First-principles data

NbRb3Te4 (I-42m); DFT-PBE; unit cell volume: 917.4 Å³; number of formula units Z: 2
rock-salt VC (Fm-3m); RPBE; unit cell volume (8 atoms): 73.28 Å³; volume per atom: 9.160 Å³
Cu7V10Mg (Amm2); DFT-r2SCAN; conventional cell volume: 460.1 Å³; number of formula units Z: 2
Ga3AlAs3Bi (Amm2); DFT-PBEsol; unit cell volume (16 atoms): 397.3 Å³
Nb3TiO6 (R-3); DFT-r2SCAN; volume of the conventional unit cell (hexagonal axes, 60 atoms): 784.2 Å³
Al4CuCa3 (Pmmn); DFT-r2SCAN; unit-cell volume: 387.7 Å³; number of atoms in the cell: 16; volume per atom: 24.23 Å³
Al3GaP3As (R3m); TPSS; unit cell volume (hexagonal axes): 510.9 Å³; number of atoms in the cell: 24; volume per atom: 21.29 Å³
ZnGa2ZrN4 (I-4); DFT-HSE06; volume of the unit cell (16 atoms): 199.8 Å³
SnAu2BaSeO3 (P1); SevenNet-0 (machine-learned potential); cell volume V (8 atoms): 177.2 Å³
Zn2CdMg2S5 (I-4m2); DFT-r2SCAN; volume of the unit cell: 437.7 Å³; number of atoms in the cell: 20; volume per atom: 21.89 Å³
ZnMg5O6 (C2/m); PET-OMat-S+D3(BJ) (machine-learned potential); unit cell volume: 226.6 Å³; number of formula units Z: 2; volume per atom: 9.443 Å³
argutite (GeO2); DFT-PBEsol; unit-cell volume: 56.55 Å³; number of atoms in the cell: 6
Ni8PtPdCo2 (C2/m); EAM (force field); unit cell volume (Z = 2): 275.0 Å³; volume per atom: 11.46 Å³
AgCd3Ba2Ge4 (C222); DFT-PBEsol; conventional cell volume: 471.6 Å³; number of formula units Z: 2
Al5ScN6 (C2/m); PET-OMat-S+D3(BJ) (machine-learned potential); cell volume V: 209.8 Å³; number of formula units Z: 2; volume per atom: 8.743 Å³
2H delafossite AlCuO2; PET-OMat-S (machine-learned potential); volume of the conventional unit cell: 81.59 Å³; number of formula units Z: 2
Ta3SbO10 (Pm); PET-OMAD-S+D3(BJ) (machine-learned potential); cell volume: 191.3 Å³; number of formula units Z: 1; volume per atom: 13.67 Å³
AlNiAgHf (P6_3mc); DFT-HSE06; unit cell volume (8 atoms): 130.0 Å³
double perovskite ScNaCs2Cl6 (Fm-3m); DFT-PBE; cell volume V (Z = 4): 1211 Å³
ordered Mg0.75Zn0.25Te (Pmm2); DFT-HSE06; volume of the unit cell (8 atoms): 260.3 Å³
C4H12Br6O4Ta2 (P-1); SevenNet-l3i5+D3(BJ) (machine-learned potential) (remark: doubtful: it relaxed to a cell whose proportions differ from the given one's by over 8%); unit cell volume (28 atoms): 407.8 Å³; volume per atom: 14.57 Å³
Hg6S2Te3Se (P1); DFT-HSE06; unit cell volume (12 atoms): 373.2 Å³
cubic perovskite SnSrO3; PET-OMat-S (machine-learned potential); volume of the unit cell (5 atoms): 69.54 Å³; volume per atom: 13.91 Å³
In2NAs (P-4m2); DFT (LDA); unit cell volume (Z = 1): 81.57 Å³; volume per atom: 20.39 Å³